Simulation summary

Within r²SCAN, Al1 Cr2 Si3 (P4mm) is found to have a hull distance of 43 meV per atom, an atomisation energy per atom of 4.31 eV atom⁻¹, a total density of states (TDOS) at E_F of 0.28 per eV per atom, a bare linear specific-heat coefficient γ_b of 3.90 mJ/(mol K²) and a ρ of 4.92 g/cm³.
Co4 Ti3 Zr2 (P21/c) was studied in r²SCAN, where its hull distance equals 135 meV per atom, its atomisation energy per atom equals 5.13 eV atom⁻¹, its total density of states (TDOS) at E_F equals 0.80 per eV per atom, its bare linear specific-heat coefficient γ_b equals 16.92 mJ/(mol K²) and its ρ equals 6.95 g/cm³.
Within r²SCAN, Ag1 Al2 Au1 Sr1 (Imm2) is found to have a hull distance of 72 meV per atom, an atomisation energy per atom of 3.49 eV atom⁻¹, a total density of states (TDOS) at E_F of 0.39 per eV per atom, a bare linear specific-heat coefficient γ_b of 4.55 mJ/(mol K²), a ρ of 6.71 g/cm³ and a ΔE_f with SOC of -0.445 eV atom⁻¹.
Within r²SCAN, Cr1 Sn2 (Fddd) is found to have a hull distance of 119 meV per atom, an atomisation energy per atom of 3.22 eV atom⁻¹, a total density of states (TDOS) at E_F of 0.52 per eV per atom, a bare linear specific-heat coefficient γ_b of 3.66 mJ/(mol K²), a ρ of 7.43 g/cm³ and a ΔE_f with SOC of 0.122 eV atom⁻¹.
Within r²SCAN, C4 Fe1 Y3 (Immm) is found to have a hull distance of 120 meV per atom, an atomisation energy per atom of 6.23 eV atom⁻¹, a total density of states (TDOS) at E_F of 0.28 per eV per atom, a bare linear specific-heat coefficient γ_b of 5.28 mJ/(mol K²) and a ρ of 5.57 g/cm³.
In experiments on PdO (P42/mmc), the cohesive energy is 741 kJ/mol (heats of formation) and the density is 8.3 g/cm³ (tetragonal, 298 K). Within r²SCAN, tetragonal PdO is found to have a hull distance of 0.0 meV per atom, an atomisation energy per atom of 4.06 eV atom⁻¹, a total density of states (TDOS) at E_F of 0.19 per eV per atom, a bare linear specific-heat coefficient γ_b of 0.88 mJ/(mol K²) and a ρ of 8.13 g/cm³.
Within r²SCAN, La2IrAgGa (P21/m) is found to have a hull distance of 75 meV per atom, an atomisation energy per atom of 4.74 eV atom⁻¹, a total density of states (TDOS) at E_F of 0.72 per eV per atom, a bare linear specific-heat coefficient γ_b of 8.55 mJ/(mol K²), a ρ of 8.67 g/cm³ and a ΔE_f with SOC of -0.592 eV atom⁻¹.
Within r2SCAN+rVV10, La3 P1 Te2 (Immm) is found to have a hull distance of 23 meV per atom, an atomisation energy per atom of 5.41 eV atom⁻¹, a total density of states (TDOS) at E_F of 0.48 per eV per atom, a bare linear specific-heat coefficient γ_b of 6.78 mJ/(mol K²), a ρ of 6.16 g/cm³ and a ΔE_f with SOC of -1.866 eV atom⁻¹.
Within r²SCAN, Sc2Pt4GeSi (Amm2) is found to have a hull distance of 7 meV per atom, an atomisation energy per atom of 6.04 eV atom⁻¹, a total density of states (TDOS) at E_F of 0.27 per eV per atom, a bare linear specific-heat coefficient γ_b of 5.12 mJ/(mol K²), a ρ of 12.41 g/cm³ and a ΔE_f with SOC of -1.100 eV atom⁻¹.
Au3 Ga4 Ir1 Y2 (P-4m2) was studied in r²SCAN, where its hull distance equals 67 meV per atom, its atomisation energy per atom equals 4.38 eV atom⁻¹, its total density of states (TDOS) at E_F equals 0.43 per eV per atom, its bare linear specific-heat coefficient γ_b equals 10.1 mJ/(mol K²), its ρ equals 10.89 g/cm³ and its ΔE_f with SOC equals -0.708 eV atom⁻¹.
Al2 Ca1 La2 Ni4 (C2/m) was studied in r²SCAN, where its hull distance equals 30 meV per atom, its atomisation energy per atom equals 4.39 eV atom⁻¹, its total density of states (TDOS) at E_F equals 0.58 per eV per atom, its bare linear specific-heat coefficient γ_b equals 12.33 mJ/(mol K²) and its ρ equals 5.72 g/cm³.
Measurements on YP (Fm-3m) find a cohesive energy of 1051 kJ/mol (heats of formation) and a density of 4.32 g/cm³ (X-ray). rock-salt YP (Fm-3m) was studied in r²SCAN, where its hull distance equals 0.0 meV per atom, its atomisation energy per atom equals 5.62 eV atom⁻¹, its total density of states (TDOS) at E_F equals 0.07 per eV per atom, its bare linear specific-heat coefficient γ_b equals 0.34 mJ/(mol K²) and its ρ equals 4.34 g/cm³.
Na1 Te6 (C2/c) was studied in r2SCAN+rVV10, where its hull distance equals 62 meV per atom, its atomisation energy per atom equals 2.52 eV atom⁻¹, its total density of states (TDOS) at E_F equals 0.13 per eV per atom, its bare linear specific-heat coefficient γ_b equals 2.10 mJ/(mol K²), its ρ equals 5.63 g/cm³ and its ΔE_f with SOC equals -0.205 eV atom⁻¹.
V2Ga (Pnma) was studied in r²SCAN, where its hull distance equals 31 meV per atom, its atomisation energy per atom equals 4.32 eV atom⁻¹, its total density of states (TDOS) at E_F equals 0.54 per eV per atom, its bare linear specific-heat coefficient γ_b equals 3.78 mJ/(mol K²) and its ρ equals 6.78 g/cm³.
Ag1 In1 Sc1 Zn1 (F-43m) was studied in r²SCAN, where its hull distance equals 53 meV per atom, its atomisation energy per atom equals 3.00 eV atom⁻¹, its total density of states (TDOS) at E_F equals 0.31 per eV per atom, its bare linear specific-heat coefficient γ_b equals 2.96 mJ/(mol K²) and its ρ equals 7.46 g/cm³.
Ba1 Ca3 Pt1 (I4mm) was studied in r2SCAN+rVV10, where its hull distance equals 39 meV per atom, its atomisation energy per atom equals 3.45 eV atom⁻¹, its total density of states (TDOS) at E_F equals 0.42 per eV per atom, its bare linear specific-heat coefficient γ_b equals 4.95 mJ/(mol K²), its ρ equals 3.86 g/cm³ and its ΔE_f with SOC equals -0.427 eV atom⁻¹.